First-principles data

With r²SCAN+rVV10, we obtain for C9H15F3O3 [P63] a C–H nearest-neighbor distance of 1.09 Å, a C–F nearest-neighbor distance of 1.41 Å and a C–O nearest-neighbor distance of 1.41 Å.
Calculations on L21 GaTaNi2 (T/K = 300) with r2SCAN meta-GGA yield a median mean free path Λ of thermal energy carriers of 3.2 nm, a median v_g of heat-carrying phonons of 2.4 km s⁻¹ and a median lifetime of heat-carrying phonons of 1.5 ps.
Calculations on Ru3TaO8 [R-3] with MS0 (remark: doubtful: it includes the strain energy of another functional's geometry) yield a heat of formation of -1.48 eV/atom.
Calculations on the (110) surface of CoMn [Pm-3m] with r2SCAN meta-GGA yield a surface energy γ of 2.44 J m-2.